Compound  Space group  Method  States at Fermi level with spin-orbit coupling [per eV per atom]
Sr2Au4Zn3Sn  P-4m2  r²SCAN  0.34